With r2SCAN, we obtain for TiNiPdIn (F-43m, #216) a states at the Fermi level per eV per atom of its element (Ti 3d) of 1.58, a states at the Fermi level per eV per atom of its element (Ni 3d) of 0.87, a states at the Fermi level per eV per atom of its element (Pd 4d) of 0.36, a states at the Fermi level per eV per atom of its element (In 5s) of 0.027 and a states at the Fermi level per eV per atom of its element (In 5p) of 0.39.

With r2SCAN, we obtain for Sc5Mg4Ti (P4/mmm, #123) a states at the Fermi level per eV per atom of its element (Sc 3d) of 1.03 and a states at the Fermi level per eV per atom of its element (Ti 3d) of 1.18.

Calculations on Mn2ZnC (P63/mmc, #194) with r2SCAN yield a states at the Fermi level per eV per atom of its element (Mn 3d) of 0.49, a states at the Fermi level per eV per atom of its element (Zn 3d) of 0.011 and a states at the Fermi level per eV per atom of its element (C 2p) of 0.083.

Calculations on BaPtBiAs (Cmcm, #63) with r²SCAN+rVV10 yield a states at the Fermi level per eV per atom of its element (Ba 5d) of 0.18, a states at the Fermi level per eV per atom of its element (Pt 5d) of 0.26, a states at the Fermi level per eV per atom of its element (Bi 6s) of 0.020, a states at the Fermi level per eV per atom of its element (Bi 6p) of 0.36, a states at the Fermi level per eV per atom of its element (As 4s) of 0.058 and a states at the Fermi level per eV per atom of its element (As 4p) of 0.30.

Calculations on Mn11Si5 (Pm-3m) with r2SCAN yield a states at the Fermi level per eV per atom of its element (Mn 3d) of 0.70 and a states at the Fermi level per eV per atom of its element (Si 3p) of 0.046.

Calculations on Mg8PtAu2 (C2/m, #12) with r2SCAN yield a states at the Fermi level per eV per atom of its element (Pt 5d) of 0.15 and a states at the Fermi level per eV per atom of its element (Au 5d) of 0.033.

Calculations on SrAu6Zn (P4/mmm, #123) with r2SCAN yield a states at the Fermi level per eV per atom of its element (Sr 4d) of 0.44, a states at the Fermi level per eV per atom of its element (Au 5d) of 0.094 and a states at the Fermi level per eV per atom of its element (Zn 3d) of 0.006.

With r2SCAN, we obtain for CaNi4P2 (P42/mnm) a states at the Fermi level per eV per atom of its element (Ca 3d) of 0.28, a states at the Fermi level per eV per atom of its element (Ni 3d) of 0.74 and a states at the Fermi level per eV per atom of its element (P 3p) of 0.44.

Calculations on Ca4IrZn3 (Pmm2, #25) with r2SCAN yield a states at the Fermi level per eV per atom of its element (Ca 3d) of 0.52, a states at the Fermi level per eV per atom of its element (Ir 5d) of 0.32 and a states at the Fermi level per eV per atom of its element (Zn 3d) of 0.007.

With r2SCAN, we obtain for La5Pb3 (P63/mcm) a states at the Fermi level per eV per atom of its element (La 5d) of 0.67, a states at the Fermi level per eV per atom of its element (La 4f) of 0.052, a states at the Fermi level per eV per atom of its element (Pb 6s) of 0.004 and a states at the Fermi level per eV per atom of its element (Pb 6p) of 0.084.

Calculations on Ni2Pd3Au (P4/mmm, #123) with r2SCAN yield a states at the Fermi level per eV per atom of its element (Ni 3d) of 1.60, a states at the Fermi level per eV per atom of its element (Pd 4d) of 0.63 and a states at the Fermi level per eV per atom of its element (Au 5d) of 0.16.

With r2SCAN, we obtain for MoNi15Al4 (P4/mmm, #123) a states at the Fermi level per eV per atom of its element (Mo 4d) of 0.86, a states at the Fermi level per eV per atom of its element (Ni 3d) of 0.50 and a states at the Fermi level per eV per atom of its element (Al 3p) of 0.13.